According to r²SCAN, HfCrAl6 (P4/mmm) has an E_hull of 41 meV atom⁻¹, an atomization energy per atom of 4.20 eV atom⁻¹, a N(E_F) of 0.26 per eV per atom, a γ_bare of 4.88 mJ/(mol K²), a calculated density of 5.13 g/cm3 and a formation energy E_f calculated with spin–orbit coupling (SOC) of -0.279 eV atom⁻¹.
According to r²SCAN, LaSc3Al8 (R3m) has an E_hull of 39 meV atom⁻¹, an atomization energy per atom of 4.22 eV atom⁻¹, a N(E_F) of 0.58 per eV per atom, a γ_bare of 16.6 mJ/(mol K²) and a calculated density of 3.53 g/cm3.
At the r²SCAN level, Sc₃ZrCo (C2/m, monoclinic) shows an E_hull of 61 meV atom⁻¹, an atomization energy per atom of 4.58 eV atom⁻¹, a N(E_F) of 0.95 per eV per atom, a γ_bare of 11.20 mJ/(mol K²) and a calculated density of 4.56 g/cm3.
According to r²SCAN, Mn₄AlGeC₂ (P6̄m2, hexagonal) has an E_hull of 56 meV atom⁻¹, an atomization energy per atom of 4.57 eV atom⁻¹, a N(E_F) of 0.47 per eV per atom, a γ_bare of 8.88 mJ/(mol K²) and a calculated density of 6.38 g/cm3.